First-principles data

InSr2SbTe5 (#36)
functional: r²SCAN+rVV10
electron effective mass: 0.24 m_0

Rb5(HF2)F4·2H2O (#56)
functional: r²SCAN
electron effective mass: 0.52 m_0

Cu3O2F2 (#14)
functional: r²SCAN
electron effective mass: 7.60 m_0

Mg3SeTe2 (#9)
functional: BLYP
electron effective mass: 0.19 m_0